{"formula": "tetragonal CuNaSe", "sg": "P4/nmm, #129", "xc": "r2SCAN + SOC", "remark": "The undoped crystal's own electrons and holes change the coefficient by 10 μV/K or more up to 10¹⁸ per cm³ at 600 K and up to 10¹⁹ at 900 K, and the second set's often at heavier doping and lower temperature too. Those values, of which some even have their sign reversed, hang on the gap, and on giving electrons and holes the same relaxation time. r2SCAN usually makes a gap too narrow. HSE06 gives these bands a gap of 1.16 eV", "undoped carriers of each sign (300 K) [per cm³]": 2.2e+14, "undoped carriers of each sign (600 K) [per cm³]": 1.4e+17, "undoped carriers of each sign (900 K) [per cm³]": 1.7e+18}